Calculated properties

1. Pt$_2$RhTe$_6$ (space group P$\bar{3}$1m, #162): r²SCAN+rVV10 colour CIELAB (L*) 82, colour CIELAB (a*) -1, colour CIELAB (b*) -1, colour CIELAB (C*) 1
2. ordered MgGa$_{4.5}$Al$_{0.5}$ (space group P4/mmm, #123): r2SCAN colour CIELAB (L*) 96, colour CIELAB (a*) 0.00, colour CIELAB (b*) 0.00, colour CIELAB (C*) 0.00
3. Sr3In4Ge4 (space group Immm): r2SCAN colour CIELAB (L*) 81, colour CIELAB (a*) 0.00, colour CIELAB (b*) 1, colour CIELAB (C*) 1
4. A15 V$_3$Si: r2SCAN colour CIELAB (L*) 81, colour CIELAB (a*) 1, colour CIELAB (b*) 0.00
5. PtSnTe$_4$ (space group P2/m, #10): r²SCAN+rVV10 colour CIELAB (L*) 82, colour CIELAB (a*) -2, colour CIELAB (b*) 5, colour CIELAB (C*) 6
6. TiVIr$_2$ (space group P4/mmm, #123): r2SCAN colour CIELAB (L*) 81, colour CIELAB (a*) -1, colour CIELAB (b*) -1, colour CIELAB (C*) 2
7. Sc$_6$Sb$_2$As$_3$Te (space group C2/m, #12): r2SCAN colour CIELAB (L*) 68, colour CIELAB (a*) 2, colour CIELAB (b*) -4, colour CIELAB (C*) 5
8. Mg$_2$Ni$_3$Ge$_2$ (space group Pmma, #51): r2SCAN colour CIELAB (L*) 78, colour CIELAB (a*) 0.00, colour CIELAB (b*) 9, colour CIELAB (C*) 9
9. CaRhGa$_2$ (space group Pnma, #62): r2SCAN colour CIELAB (L*) 77, colour CIELAB (a*) 2, colour CIELAB (b*) 4, colour CIELAB (C*) 4
10. LuPdIn (space group P$\bar{6}$2m, #189): r2SCAN colour CIELAB (L*) 77, colour CIELAB (a*) -1, colour CIELAB (b*) 2, colour CIELAB (C*) 2
11. CaIr$_2$Ge$_2$ (space group I4/mmm, #139): r2SCAN colour CIELAB (L*) 72, colour CIELAB (a*) -3, colour CIELAB (b*) 9, colour CIELAB (C*) 9
12. Pd$_2$PtGe$_2$ (space group Cmc2$_1$, #36): r2SCAN colour CIELAB (L*) 79, colour CIELAB (a*) 0.00, colour CIELAB (b*) 7, colour CIELAB (C*) 7
13. RhCu$_2$ (space group P$\bar{3}$m1, #164): r2SCAN colour CIELAB (L*) 86, colour CIELAB (a*) 0.00, colour CIELAB (b*) 4, colour CIELAB (C*) 4
14. W4Rh5Cu (space group Pmmm): r2SCAN colour CIELAB (L*) 83, colour CIELAB (a*) 1, colour CIELAB (b*) 1, colour CIELAB (C*) 1
15. CoNiRh (space group Imm2, #44): r2SCAN colour CIELAB (L*) 86, colour CIELAB (a*) 0.00, colour CIELAB (b*) 1, colour CIELAB (C*) 1
16. La$_2$AgAl$_2$ (space group C2/m, #12): r2SCAN colour CIELAB (L*) 83, colour CIELAB (a*) -1, colour CIELAB (b*) 1, colour CIELAB (C*) 1
17. RuH (space group Fm$\bar{3}$m, #225): r2SCAN colour CIELAB (L*) 89, colour CIELAB (a*) -3, colour CIELAB (b*) 3, colour CIELAB (C*) 4
18. CaYAu$_4$Zn$_2$ (space group P4/mmm, #123): r2SCAN colour CIELAB (L*) 92, colour CIELAB (a*) -1, colour CIELAB (b*) 9, colour CIELAB (C*) 9
19. Cu2Au3Al2 (space group Immm): r2SCAN colour CIELAB (L*) 83, colour CIELAB (a*) 0.00, colour CIELAB (b*) 1, colour CIELAB (C*) 1
20. NiAl$_{12}$ (space group Im$\bar{3}$, #204): r2SCAN colour CIELAB (L*) 93, colour CIELAB (a*) 0.00, colour CIELAB (b*) 1, colour CIELAB (C*) 1
21. Sc$_6$SbS$_5$ (space group C2/m, #12): r2SCAN colour CIELAB (L*) 56, colour CIELAB (a*) 17, colour CIELAB (b*) -4, colour CIELAB (C*) 17
22. Ti6Ru5Ga (space group Immm): r2SCAN colour CIELAB (L*) 80, colour CIELAB (a*) 0.00, colour CIELAB (b*) -1, colour CIELAB (C*) 1
23. Ta4Nb3Fe (space group P4/mmm): r2SCAN colour CIELAB (L*) 80, colour CIELAB (a*) 2, colour CIELAB (b*) 5, colour CIELAB (C*) 5
24. Hf$_2$Ga$_3$ (space group P4/m, #83): r2SCAN colour CIELAB (L*) 77, colour CIELAB (a*) 1, colour CIELAB (b*) -1, colour CIELAB (C*) 2